Computed values

compound & space group & method & result \\
\hline
tetragonal Mn-Fe-Pd-Ni compound MnFe$_{4}$Pd$_{2}$Ni & P4/mmm & r2SCAN & cell volume V (Z = 1) 104.0 Å³ \\
rhombohedral AlFeMnMoV & R3m & r2SCAN & cell volume V (hexagonal axes) 186.4 Å³; number of atoms in the cell 15; volume per atom 12.43 Å³ \\
orthorhombic Hf$_{2}$NbPd$_{15}$Si$_{3}$ (hafnium niobium palladium silicide) & Cmmm & r2SCAN & cell volume V 649.3 Å³; number of formula units Z 2 \\
cubic Sr$_{6}$N$_{2}$BiP & Fm$\bar{3}$m & PBE & cell volume V 1107 Å³; number of formula units Z 4 \\
NaAuSe & Cmcm & r²SCAN+rVV10 & cell volume V (Z = 4) 286.9 Å³ \\
orthorhombic Cr-Ru-Zn-Ga compound CrRu$_{2}$ZnGa & Pmmn & PET-OMat-S (machine-learned potential) & cell volume V (Z = 4) 274.9 Å³ \\
wurtzite SiGe & P6$_{3}$mc & PBEsol & cell volume V 84.82 Å³; number of formula units Z 2 \\
KCuMnSe2S & Cmcm & r2SCAN & cell volume V 520.3 Å³; number of formula units Z 4; volume per atom 21.68 Å³ \\
monoclinic niobia & C2/m & r2SCAN & cell volume V 243.2 Å³; number of formula units Z 2 \\
tetragonal Na$_{2}$TaNbO$_{6}$ (sodium tantalum niobium oxide) & P4/m & PBEsol & cell volume V (10 atoms) 119.0 Å³; volume per atom 11.90 Å³ \\
monoclinic Mg$_{2}$Ca$_{2}$Sr$_{2}$AsP$_{3}$ & Cm & PBEsol & cell volume V 490.3 Å³; number of atoms in the cell 20; volume per atom 24.51 Å³ \\
trigonal ScGaN$_{2}$ (scandium gallium nitride) & P3m1 & PBE & cell volume V 52.91 Å³; number of formula units Z 1 \\